Simulation summary

Within r2SCAN, rhombohedral MnRh4Sn2 in R-3m, rhombohedral is found to have an energy above the hull (EAH) of 71 meV atom⁻¹, a cohesion energy of 4.93 eV atom⁻¹, a DOS at the Fermi level of 0.35 per eV per atom, a bare electronic specific heat coefficient γ of 5.88 mJ/(mol K²), a density of 10.06 g/cm^3 and a formation energy per atom including spin-orbit coupling of -0.425 eV atom⁻¹.

monoclinic Li2UPu3S6 in C2/m, monoclinic was studied in r2SCAN, where its energy above the hull (EAH) equals 43 meV atom⁻¹, its cohesion energy equals 4.93 eV atom⁻¹, its DOS at the Fermi level equals 0.32 per eV per atom, its bare electronic specific heat coefficient γ equals 8.9 mJ/(mol K²), its density equals 7.36 g/cm^3 and its formation energy per atom including spin-orbit coupling equals -1.897 eV atom⁻¹.

rhombohedral Hf6Al7 in R-3m, rhombohedral was studied in r2SCAN, where its energy above the hull (EAH) equals 0.0 meV atom⁻¹, its cohesion energy equals 5.36 eV atom⁻¹, its DOS at the Fermi level equals 0.39 per eV per atom, its bare electronic specific heat coefficient γ equals 11.8 mJ/(mol K²), its density equals 8.86 g/cm^3 and its formation energy per atom including spin-orbit coupling equals -0.490 eV atom⁻¹.

monoclinic HfZr2Ni3PdAs4 in Pm, monoclinic was studied in r2SCAN, where its energy above the hull (EAH) equals 42 meV atom⁻¹, its cohesion energy equals 5.14 eV atom⁻¹, its DOS at the Fermi level equals 0.16 per eV per atom, its bare electronic specific heat coefficient γ equals 4.2 mJ/(mol K²), its density equals 8.64 g/cm^3 and its formation energy per atom including spin-orbit coupling equals -0.840 eV atom⁻¹.

Within r2SCAN, tetragonal RhPt7Bi2Sb2 in I4/mmm, tetragonal is found to have an energy above the hull (EAH) of 46 meV atom⁻¹, a cohesion energy of 4.80 eV atom⁻¹, a DOS at the Fermi level of 0.65 per eV per atom, a bare electronic specific heat coefficient γ of 18.4 mJ/(mol K²), a density of 14.16 g/cm^3 and a formation energy per atom including spin-orbit coupling of -0.176 eV atom⁻¹.

hexagonal YMn6GaGe5 in P-6m2, hexagonal was studied in r2SCAN, where its energy above the hull (EAH) equals 42 meV atom⁻¹, its cohesion energy equals 3.81 eV atom⁻¹, its DOS at the Fermi level equals 0.55 per eV per atom, its bare electronic specific heat coefficient γ equals 16.8 mJ/(mol K²) and its density equals 7.10 g/cm^3.

Within r2SCAN, hexagonal TmMn6Sn6 in P6/mmm, hexagonal is found to have an energy above the hull (EAH) of 0.0 meV atom⁻¹, a DOS at the Fermi level of 0.51 per eV per atom, a bare electronic specific heat coefficient γ of 15.7 mJ/(mol K²), a density of 8.09 g/cm^3, a total magnetization excluding 4f moments of 0.00 μB per formula unit and a formation energy per atom including spin-orbit coupling of -0.178 eV atom⁻¹.

orthorhombic Pt3Ag in Cmmm, orthorhombic was studied in r2SCAN, where its energy above the hull (EAH) equals 6 meV atom⁻¹, its cohesion energy equals 5.01 eV atom⁻¹, its DOS at the Fermi level equals 0.80 per eV per atom, its bare electronic specific heat coefficient γ equals 7.56 mJ/(mol K²), its density equals 18.44 g/cm^3 and its formation energy per atom including spin-orbit coupling equals -0.022 eV atom⁻¹.

Within r2SCAN, rhombohedral Ta12Cr in R-3m, rhombohedral is found to have an energy above the hull (EAH) of 100 meV atom⁻¹, a cohesion energy of 7.52 eV atom⁻¹, a DOS at the Fermi level of 0.60 per eV per atom, a bare electronic specific heat coefficient γ of 18.6 mJ/(mol K²), a density of 15.7 g/cm^3 and a formation energy per atom including spin-orbit coupling of 0.086 eV atom⁻¹.

Within r2SCAN, monoclinic Sr2RuN3 in C2/c, monoclinic is found to have an energy above the hull (EAH) of 56 meV atom⁻¹, a cohesion energy of 4.59 eV atom⁻¹, a DOS at the Fermi level of 0.50 per eV per atom, a bare electronic specific heat coefficient γ of 7.02 mJ/(mol K²) and a density of 5.52 g/cm^3.

Within r2SCAN, cubic Sr4MgSb3O12 in Im-3m, cubic is found to have an energy above the hull (EAH) of 75 meV atom⁻¹, a cohesion energy of 4.94 eV atom⁻¹, a DOS at the Fermi level of 0.07 per eV per atom, a bare electronic specific heat coefficient γ of 3.4 mJ/(mol K²), a density of 5.83 g/cm^3 and a formation energy per atom including spin-orbit coupling of -2.403 eV atom⁻¹.

monoclinic SrY4S5 in C2/m, monoclinic was studied in r2SCAN, where its energy above the hull (EAH) equals 24 meV atom⁻¹, its cohesion energy equals 5.58 eV atom⁻¹, its DOS at the Fermi level equals 0.38 per eV per atom, its bare electronic specific heat coefficient γ equals 8.9 mJ/(mol K²) and its density equals 4.53 g/cm^3.

Within r²SCAN+rVV10, monoclinic InTe2Se in P21/m, monoclinic is found to have an energy above the hull (EAH) of 85 meV atom⁻¹, a cohesion energy of 2.88 eV atom⁻¹, a DOS at the Fermi level of 0.18 per eV per atom, a bare electronic specific heat coefficient γ of 1.72 mJ/(mol K²), a density of 6.27 g/cm^3 and a formation energy per atom including spin-orbit coupling of -0.285 eV atom⁻¹.

Within r²SCAN+rVV10, Ba2RhCu2 in R-3m is found to have an energy above the hull (EAH) of 64 meV atom⁻¹, a cohesion energy of 3.78 eV atom⁻¹, a DOS at the Fermi level of 0.72 per eV per atom, a bare electronic specific heat coefficient γ of 8.45 mJ/(mol K²) and a density of 5.59 g/cm^3.

Within r2SCAN, orthorhombic V6WRh in Cmmm, orthorhombic is found to have an energy above the hull (EAH) of 18 meV atom⁻¹, a cohesion energy of 5.38 eV atom⁻¹, a DOS at the Fermi level of 0.79 per eV per atom, a bare electronic specific heat coefficient γ of 14.96 mJ/(mol K²), a density of 9.09 g/cm^3 and a formation energy per atom including spin-orbit coupling of -0.198 eV atom⁻¹.

Within r2SCAN, orthorhombic V12Rh3Ga in Pmmm, orthorhombic is found to have an energy above the hull (EAH) of 5 meV atom⁻¹, a cohesion energy of 5.04 eV atom⁻¹, a DOS at the Fermi level of 0.70 per eV per atom, a bare electronic specific heat coefficient γ of 26.2 mJ/(mol K²) and a density of 7.69 g/cm^3.